First-principles data

We ran DFT (r2SCAN) on Na3Gd(CO3)3 (space group Ama2) and found that its other spins edge below the valence band top is 0.12 eV and its other spins edge above the conduction band bottom is 1.09 eV.
We ran DFT (r2SCAN) on ordered CaSe0.2S0.8 (space group C2/m) (temp. 300 K) and found that its lattice thermal conductivity (a) is 9.3 W/(m K), its lattice thermal conductivity (b) is 12 W/(m K) and its lattice thermal conductivity (c) is 9.2 W/(m K).
When Ti4TeSSe6 (space group Pm) is calculated with DFT (LDA), the calculated band gap is 0.00 eV.
When Ba2ZnSe3 (space group Pnma) is calculated with r2SCAN+rVV10, the lattice thermal conductivity in its best direction at 300 K by the Boltzmann equation in r2SCAN is 2.15 W/(m K).